Simulation summary

Formula	Space group	Case	Functional	Result
ZnV2Te2O10	P-1	calculated at 300 K	r2SCAN	intragranular κ_lat along the a axis (grain size 100 nm) 2.0 W/m·K; b-axis lattice thermal conductivity of a single 100 nm grain 3.0 W/m·K; lattice thermal conductivity along the c axis within a single 100 nm grain 2.2 W/m·K
Rb15Ag8Tb8CuCl48	R3	-	PBEsol	mass per unit volume 3.75 g/cm³; energy above the convex hull of competing phases 30 meV/atom
Ba2MgSeO6	Fm-3m	holes	HSE06 with spin–orbit coupling	(S²σ/τ)_max at T = 300 K 34 ×10¹⁰ W/(m K² s); (S²σ/τ)_max at T = 600 K 57 ×10¹⁰ W/(m K² s); (S²σ/τ)_max at T = 900 K 66 ×10¹⁰ W/(m K² s)
ZrNBr on PtSSe	-	-	r²SCAN+rVV10	interlayer binding energy 13.65 meV/Å²; vertical distance between the layers 3.528 Å; interface dipole Δ -0.099 eV